DFT results

[r2SCAN meta-GGA] V2MnAl (Immm): critical temperature for antiferromagnetic order = 1270 K, molecular-field ordering temperature = 1840 K, Curie–Weiss temperature = -1770 K, bandwidth of spin-wave excitations = 527 meV, speed of the fastest magnons = 120 km/s, velocity of the slowest spin waves = 96 km/s
[r²SCAN+rVV10 shifted to the HSE06 gap] CsCdInAs2 (C2/m): refractive index along c* at a wavelength of 589 nm = 3.23, refractive index along the b axis at 589 nm = 3.43, refractive index at 589 nm for light polarized along a = 3.82
[HSE06 hybrid DFT] MnInCr2O6 (P1): calculated smallest direct gap = 2.62 eV
[r2SCAN meta-GGA] Ga2Co3Ca (P6/mmm, #191): L* = 77, a* = 1, b* = 6, C*_ab = 6
[HSE06 hybrid DFT] Bi2TeO6 (Aea2, #41), (001) biaxial strain, ε = -0.75%: calculated band gap = 2.81 eV
[r2SCAN meta-GGA] NiCr3B6 (Amm2, #38): Drude plasma frequency = 1.87 eV, Fermi-surface rms average of v_F = 1.64 ×10⁵ m/s, ρλ = 25.2 ×10⁻¹⁶ Ω m², min. plasma freq. = 1.48 eV, maximum plasma frequency = 2.12 eV, ρλ product along the best axis = 19.7 ×10⁻¹⁶ Ω m²
[r²SCAN shifted to the HSE06 gap] Sc5Gd3O12 (Ia-3d, #230): energy at which direct absorption first reaches 10 per micrometre = 6.23 eV, direct-transition absorption coefficient α(589 nm) = 0.00 per μm, ideal solar cell efficiency for a 0.5 μm thick absorber with direct absorption only = 0.0 %
[r2SCAN meta-GGA] PbCa3H2 (Cmcm, #63): average vibrational frequency of the calcium atoms = 160 cm^-1, average vibrational frequency of the lead atoms = 62 cm^-1, average vibrational frequency of the hydrogen atoms = 972 cm^-1